DFT results

Al1 Ca1 Pt2 Zn1 (space group I-4m2)
functional: r2SCAN
unit cell volume (10 atoms): 185.9 Å³
volume per atom: 18.59 Å³

NbTi3C4 (space group Pmmm)
functional: PBEsol
unit cell volume (Z = 1): 81.66 Å³

Co2 Fe1 Ni4 Pd4 Pt1 (space group P1)
functional: PET-OMat-S (machine-learned potential)
unit cell volume: 156.1 Å³
number of atoms in the cell: 12
volume per atom: 13.01 Å³

Li3 Na1 Nb4 O12 (space group C2)
functional: r2SCAN
unit cell volume: 484.6 Å³
number of formula units Z: 2

Al9 Co4 Ni2 (space group R3)
functional: PBEsol
unit cell volume (hexagonal axes): 601.7 Å³
number of formula units Z: 3
volume per atom: 13.37 Å³

FeS (space group P4/nmm)
functional: LDA
unit cell volume (Z = 2): 60.63 Å³

La3 Mg4 Sr1 (space group P4/mmm)
functional: PBEsol
unit cell volume (Z = 1): 248.0 Å³
volume per atom: 31.00 Å³

Ni2 Sn1 U2 (space group P4/mbm)
functional: PET-OMat-S (machine-learned potential)
unit cell volume: 186.1 Å³
number of atoms in the cell: 10